We ran DFT-r2SCAN on BaWO4 (No. 63) and found that its me* is 0.73 mₑ.

When La2MgPdO6 (No. 14) (evaluated at temperature T = 300 K) is calculated with DFT-r2SCAN, the frequency ω at which the normalized cumulative κL reaches 50% is 53 1/cm and the frequency ω at which the normalized cumulative κL reaches 90% is 138 1/cm.